Calculated properties

LDA run on W5Mo in P4/mmm finished: average DOS within approximately ±0.2 eV of the Fermi level = 0.499 states/eV per atom
r²SCAN+rVV10 run on NdS2(100) [P2_1/c] on top of Bi4Te3(10-11) [R-3m] finished: W_sep = 0.37 J/m², shortest film–substrate distance = 2.96 angstrom, interface dipole potential step ΔV = 0.41 eV
r²SCAN+rVV10 shifted to the HSE06 gap run on C4H14MoN2S4 in P-1 finished: direct optical absorption onset E_onset at 1 μm⁻¹ = 2.92 eV, computed absorption onset energy minus bandgap = 0.06 eV, direct optical absorption onset E_onset at 10 μm⁻¹ = 2.99 eV, absorption coefficient at 589 nm from direct transitions = 0.00 per μm, maximum theoretical PV efficiency for a 0.5-micrometer-thick absorber (direct absorption only) = 5.3 %
r²SCAN+rVV10 run on C14H28MnN2O12S2 in P-1 finished: Mn magnetic moment = 4.24 μB
HSE06 run on CeRuSbO in P4/nmm finished: magnetic moment = 0.25 μ_B/atom
r2SCAN run on Sr2Mn2OSe2F2 in I4/mmm, at 300 K finished: median free path ℓ of the phonons that carry heat = 3.9 nm, thermal-conductivity-weighted median phonon group velocity = 2.3 km/s, median lifetime of heat-carrying phonons = 2.0 ps
r²SCAN+U run on Ga2UBr6 in P2_1/c finished: formation energy from the elements = -1.15 eV atom⁻¹
rVV10 run on Nb6VAl in Pm-3, Mo substitutional on vanadium, substituted fraction x = 1/4 (remark: doubtful: it includes the strain energy of another functional's geometry) finished: substitutional energy = -0.17 eV
r2SCAN run on Hf4IrPd in P4/mcc finished: absolute value of the nuclear quadrupole coupling constant of palladium = 43.0 MHz, highest zero-field quadrupole resonance frequency of the Pd nuclei = 12.9 MHz
r2SCAN run on MnC4N6 in P42/mnm (remark: not the ground state) finished: formation energy from the elements = 0.14 eV atom⁻¹
r²SCAN+rVV10 run on chalcopyrite cadmium germanium arsenide finished: energy above the convex hull = 0.0 meV/atom, E_coh = 3.01 eV atom⁻¹, crystallographic density Dx = 5.58 g/cm3 [lab value: density 5.6 g/cm³ (chalcopyrite, 298 K, crystalline)]
r²SCAN+rVV10 run on NaHIBr in Cm finished: per-atom electron population of the occupied H(1s) states = 0.7, centre of gravity of the occupied H 1s states with respect to the top of the valence band = -5.39 eV, per-atom electron population of the occupied I(5p) states = 5.4, centre of gravity of the occupied I 5p states with respect to the top of the valence band = -0.86 eV, per-atom electron population of the occupied Br(4p) states = 5.5, centre of gravity of the occupied Br 4p states with respect to the top of the valence band = -1.91 eV
HSE06+BSE run on NaCaYF6 in P3 finished: ground-state direct-exciton binding energy = 1.364 eV, lowest dipole-allowed exciton energy = 8.462 eV, n_BSE(589 nm) = 1.580
r²SCAN+D3(BJ) run on SrMgZn in P-6m2 finished: average DOS within approximately ±0.4 eV of the Fermi level = 0.708 states/eV per atom
HSE06 run on cesium hexafluorobromate in R-3m, using the CsClF6 cell parameters finished: mean nearest-neighbour (NN) spacing = 2.038 angstrom, mean distance d_avg of the 6 nearest atoms from the Br site = 1.862 angstrom
r2SCAN run on PbNbF6 in R-3m finished: computed energy gap = 0.72 eV
r2SCAN run on amorphous FeCoBC (atomic ratio Fe:Co:B:C = 45:14:31:10) (remark: a learned potential made the glass) finished: dens. = 7.028 g/cm3, average coordination number = 11.1, bond length averaged over all bonds = 2.314 angstrom, formation energy relative to the pure elements = 0.0847 eV atom⁻¹
MACE-MPA-0 (machine-learned potential) run on MgCdZn5Se7 in R3m finished: frequency of the lowest Γ-point optical mode (negative values denote imaginary frequencies) = 22.97 cm^-1
LDA run on FeCo3Ni8 in P-31m finished: magnetic moment = 1.02 μ_B/atom
PBEsol+DMFT at 600 K with a fixed double counting, paramagnetic run on Zr2Mn3Ni in P6_3/mmc, double counting: fixed, bands: pbesol, kelvin: 600 finished: paramagnetic DMFT band gap = 0.0 eV, max. long-lived local moment mz (DMFT, PM phase) = 2.34 μB, maximum DMFT instantaneous local moment √⟨m_z²⟩ = 2.95 μB
r²SCAN with HSE06 band edges run on perovskite yttrium scandate, interstitial H atom (remark: further charges may be stable) finished: (+/-) thermodynamic transition level above the valence band edge = 4.03 eV, (+/-) thermodynamic transition level below the conduction band edge = 2.30 eV
r²SCAN + spin-orbit coupling run on CsAg3Se2 in C2/m, negative charge carriers (e⁻) (remark: The undoped crystal's own electrons and holes change the coefficient by 10 μV/K or more up to 10¹⁸ per cm³ at 600 K and up to 10¹⁹ at 900 K, and the second set's often at heavier doping and lower temperature too. Those values hang on the gap, and on giving electrons and holes the same relaxation time. r2SCAN usually makes a gap too narrow. HSE06 gives these bands a gap of 0.94 eV) finished: thermoelectric power at 900 K and a carrier density of 1e+19 cm⁻³ = -237 uV/K
r2SCAN run on BaAgAu2Zn2 in P-3m1 finished: stiffness matrix element C11 = 114 GPa, stiffness matrix element C12 = 65.7 GPa, stiffness matrix element C13 = 41.1 GPa, stiffness matrix element C33 = 86.6 GPa, stiffness matrix element C44 = 23.2 GPa, stiffness matrix element C14 = -1.3 GPa
r²SCAN+rVV10 run on Sc4O2S3 in P6_3/mmc finished: crystallographic density Dx = 3.69 g/cm3, decomposition energy ΔEd (compound minus competing phases) = 34 meV/atom, E_coh = 6.33 eV atom⁻¹, D(EF) = 0.39 per eV per atom